Computed values

Formula; Space group; Theory; Energy above the convex hull [meV atom⁻¹]; Theoretical density [g/cm3]
tetragonal Cs2MnCl4F2; I4/mmm, no. 139; r2SCAN+U+rVV10; 31; 3.51